Computed values

Task: estimate the HSE06 result for Sb on Nb's site in amorphous Nb2O5 (mean over sites) (remark: this method failed its lab check; a learned potential made the glass; the carrier often lies away from the defect).
Answer: charge-state transition level (+1/0) referenced to the VBM 0.98 eV and charge-state transition level (+1/0) under the CBM 3.34 eV

Q: What does rev-vdW-DF2+SOC give for a (001) thin film of AlCuV (approx. thickness 8 Å, Mn instead of the outermost Cu)?
A: The D(E) averaged from about 0.2 eV below to about 0.2 eV above EF is 0.932 states/eV per atom, the max. atomic spin moment ms is 3.610 μB and the largest absolute orbital contribution to an atom's magnetic moment is 0.020 μB.

Q: What does r2SCAN+D3(BJ) give for monoclinic SnGeBi₄Te₈ [Cm] (uniaxial strain ε = -1.5% along [010])?
A: The a-axis lattice constant is 28.76 Å, the unit-cell parameter b is 4.295 Å, the c-axis lattice parameter is 7.586 Å, the volumetric mass density is 7.293 g/cm³, the mean distance to the closest neighbouring atom is 3.016 Å and the shortest bond length from Bi to its first coordination sphere is 3.035 Å.

Q: What does r2SCAN give for Co5Zn3 [Cmmm]?
A: The unscreened Drude ħω_p is 5.44 eV, the minimum principal-axis bare plasma energy ħω_p,min is 4.95 eV, the lowest plasmon frequency is 14.63 eV, the −ε1/ε2 at 633 nm is 0.50, the percentage of solar radiation absorbed by an opaque slab is 32 % and the fraction of daylight transmitted by a 10-nm-thick film is 25 %.

Q: What does r2SCAN give for orthorhombic UPaKO₆ [Imma]?
A: The Vzz(U) is 7.36 ×10²¹ V/m² and the EFG asymmetry parameter η at the U site is 0.83.

Task: estimate the r2SCAN result for monoclinic AuPt₂RhBa₈ [P2/m].
Answer: resistivity–mean free path product along the worst axis 102 ×10⁻¹⁶ Ω m²

Task: estimate the r2SCAN result for V3S2 [I4/mmm].
Answer: AFM–PM transition temperature TN 838 K, mean-field critical temperature 1330 K, Curie–Weiss temperature -1480 K, energy width of the spin-wave spectrum 678 meV, maximum magnon velocity 93 km/s and magnon velocity (minimum) 39 km/s

Q: What does r2SCAN+U give for tetragonal FeMg₂F₆ [P4₂/mnm] (for T = 600 K)?
A: The phonon thermal conductivity in the a direction inside one 100 nm grain is 4.2 W/(m K), the single-grain lattice thermal conductivity κl (b axis, 100 nm grain) is 4.2 W/(m K) and the intragranular κ_lat along the c axis (grain size 100 nm) is 4.8 W/(m K).

Q: What does r2SCAN+D3(BJ) give for trigonal W₄S₃Se₅ [P3m1] (under biaxial strain of +2.4% in the (0001) plane)?
A: The volume per atom is 20.3 A^3/atom.

Task: estimate the r2SCAN result for tetragonal ZnMgLaGe₂ [I-4m2].
Answer: mean Bader effective charge QB of La 1.46 e, mean Bader effective charge QB of Mg 1.55 e, mean Bader effective charge QB of Zn -0.16 e and mean Bader effective charge QB of Ge -1.43 e

Task: estimate the r2SCAN result for Sc2FeIn8 [P4/mmm].
Answer: Sc 3d PDOS at EF (states/eV/Sc atom) 0.62, Fe 3d PDOS at EF (states/eV/Fe atom) 0.97, In 5s PDOS at EF (states/eV/In atom) 0.068 and In 5p PDOS at EF (states/eV/In atom) 0.20

Q: What does r2SCAN+rVV10 give for monoclinic C₁₀H₂₀Cl₂N₂O₂Si₂ [P2₁/c]?
A: The me* (DOS) is 15 m0, the effective DOS Nc (T = 300 K) is 1.4e+21 per cm³, the energy offset of the second conduction band from the first is 0.00 eV, the effective mass of a hole (m*h) is 3.9 m0, the mh* (DOS) is 4.7 m0 and the 300 K effective density of valence-band states NV is 2.6e+20 per cm³.

Task: estimate the LDA result for the (100) surface of MgMnCu2S4 [I-42m] (13.3 Å film) (remark: doubtful: it includes the strain energy of another functional's geometry).
Answer: specific surface energy 0.97 J/m²

Task: estimate the r2SCAN result for tetragonal NiRu₂Sc₃ [P4/mmm].
Answer: volume per atom 16.1 A^3/atom

Task: estimate the r2SCAN result for orthorhombic SnAl₂La₆ [Immm].
Answer: La 5d PDOS at EF (states/eV/La atom) 0.97, La 4f PDOS at EF (states/eV/La atom) 0.085, Al 3p PDOS at EF (states/eV/Al atom) 0.41, Sn 5s PDOS at EF (states/eV/Sn atom) 0.020 and Sn 5p PDOS at EF (states/eV/Sn atom) 0.23

Q: What does PET-OMAD-S (machine-learned potential) give for tetragonal CdRhMg₄ [P4/mmm] (remark: doubtful: it relaxed to a cell whose proportions differ from the given one's by over 8%)?
A: The bulk modulus B0 is 59 GPa.

Task: estimate the HSE06 result for monoclinic MnMgP₄O₁₂ [C2/c].
Answer: calculated band gap Eg 5.82 eV

Q: What does PBEsol give for tetragonal PdTiSc₂ [P4/mmm]?
A: The bulk modulus B0 is 97 GPa.

Task: estimate the r2SCAN with HSE06 band edges result for Hf on Ta's site in LiTaF6 [R-3] (remark: further charges may be stable).
Answer: free-to-bound emission linewidth at 300 K (electron capture in charge state 0) 0.86 eV

Task: estimate the r2SCAN result for Ba4SnP [P4/mmm].
Answer: d(log moment)/d(log volume) 0.15 and hydrostatic bulk modulus 25.6 GPa

Q: What does r2SCAN+U give for rhombohedral PdMnSr₂O₆ [R-3] (remark: without LO-TO splitting)?
A: The maximum zone-center phonon frequency (no LO-TO splitting) is 673 cm^-1.

Task: estimate the r2SCAN result for rock-salt CdS [Fm-3m].
Answer: slope of Eg(T) at 300 K from lattice expansion alone -0.01 meV/K, zero-point lattice expansion (ZPLE) contribution to the band gap ZPR 0.00 meV and thermal expansion contribution to the band gap renormalization at 300 K (including zero-point expansion) 0.00 meV

Q: What does r2SCAN+U give for ThPu2F11 [Ibam]?
A: The saturation magnetization is 0.42 T and the Fermi-level spin polarization is 100 %.

Task: estimate the r2SCAN+rVV10 result for MgTe (10-10) [P6₃mc] on top of SrO (100) [Fm-3m].
Answer: W_sep 0.72 J/m², shortest nearest-neighbor distance across the interface 1.98 Å and dipole-induced potential shift at the interface 3.00 eV

Q: What does EAM (force field) give for rhombohedral Ni₃Pt₂Pd₃ [R3m] (at 16 GPa)?
A: The volume per atom is 12.5 A^3/atom.

Q: What does r2SCAN+rVV10 give for rhombohedral As₂Ga₂S₃Te₃ [R3m] (under biaxial strain of -0.5% in the (0001) plane)?
A: The a-axis lattice constant is 3.761 Å, the c-axis lattice parameter is 56.87 Å, the volumetric mass density is 5.494 g/cm³, the mean distance to the closest neighbouring atom is 2.640 Å, the shortest bond length from S to its first coordination sphere is 2.438 Å and the longest S bond length in the first coordination shell is 2.784 Å.

Task: estimate the r2SCAN+D3(BJ) result for ZnBiI [Cmcm].
Answer: longest Zn bond length in the first coordination shell 2.696 Å

Task: estimate the r2SCAN result for orthorhombic Ta₃SiC [Cmcm].
Answer: ω_max 746 cm^-1, DOS-weighted average phonon frequency ωav 285 cm^-1, ΘD from the first moment of the phonon DOS 546 K, largest frequency gap in the phonon band structure 145 cm^-1, vibrational energy at 0 K 52.9 meV per atom and specific heat capacity at constant volume cV (T = 298 K) 0.177 kJ/(kg K)

Task: estimate the HSE06 result for Nb3CN2 [Ima2].
Answer: calculated band gap Eg 0.00 eV

Task: estimate the PBEsol result for tetragonal PbPt₄Ti₄Si₃ [I-42m].
Answer: lowest zone-center optical phonon frequency (negative if imaginary) 93.46 cm^-1

Q: What does r2SCAN+rVV10 give for glassy Si₃₃.₆Al₅O₃₅N₂₆.₄ (remark: a learned potential made the glass)?
A: The Cahill-Pohl lower limit to the thermal conductivity at 300 K is 1.4 W/(m K), the high-temperature amorphous limit of thermal conductivity (Cahill–Pohl) is 1.8 W/(m K), the longitudinal wave velocity is 8.04 km/s and the transverse sound speed cT is 4.65 km/s.

Task: estimate the r2SCAN result for trigonal NbZnF₆ [P312] (under biaxial strain of +2.4% in the (0001) plane, other dimensions fixed).
Answer: D(E) averaged from about 0.2 eV below to about 0.2 eV above EF 1.694 states/eV per atom, strain energy per atom 4.982 meV per atom and mean in-plane stress σ∥ (positive = tensile) 2.144 GPa